Computed values

When the (11-20) facet of rhombohedral Ga<sub>3</sub>AlN<sub>4</sub> in R3m (film thickness 6.3 Å) is calculated with r2SCAN+D4, the CBM depth below vacuum is 3.71 eV.
We ran r2SCAN+D3(BJ)-ATM on the (110) facet of orthorhombic potassium peroxide in Cmce (film thickness 4.8 Å) and found that its CBM depth below vacuum is 0.54 eV.
We ran optB88-vdW on the (11-20) facet of trigonal RbSnInCl<sub>6</sub> in P312 (film thickness 14.1 Å) and found that its CBM depth below vacuum is 3.97 eV.
We ran HSE06 on the (011) surface of Ag2MgInF7 in Imma (ending in half a plane of F over F and F, from the bulk band edges) and found that its CBM depth below vacuum is 4.47 eV.
We ran HSE06 on the (20-1) facet of monoclinic V<sub>2</sub>Te<sub>3</sub> in C2/m (terminated by Te over Te and Te, from the bulk band edges) and found that its CBM depth below vacuum is 4.85 eV.
When a P-on-Se substitution in a sheet of HfPtS<sub>3</sub>Se (16.7% P-doped) is calculated with r2SCAN (remark: doubtful), the CBM depth below vacuum is 5.49 eV.
When the (010) facet of orthorhombic Ba<sub>2</sub>GaSbS<sub>5</sub> in Pnma (terminated by Ba over S, from the bulk band edges) is calculated with HSE06, the CBM depth below vacuum is 1.09 eV.
When the (11-20) facet of hexagonal beryllium sulfide in P6<sub>3</sub>mc (terminated by BeS over BeS, from the bulk band edges) is calculated with HSE06, the CBM depth below vacuum is 2.88 eV.
When the (111) facet of cubic Ca<sub>6</sub>NbO<sub>8</sub> in Fm-3m (terminated by half a plane of Ca over O, from the bulk band edges) is calculated with HSE06, the CBM depth below vacuum is 2.33 eV.
We ran r2SCAN on the (11-1) facet of monoclinic Cu<sub>2</sub>GaAlSe<sub>2</sub>S<sub>2</sub> in C2 (terminated by Cu over Se, from the bulk band edges) and found that its CBM depth below vacuum is 3.73 eV.
We ran PBEsol on the (010) facet of orthorhombic KCNSe in Pbcm (film thickness 10.0 Å) and found that its CBM depth below vacuum is 1.93 eV.
When the (010) surface of Ba2PdPH in P21/m (8.8 Å film) is calculated with LDA, the CBM depth below vacuum is 1.92 eV.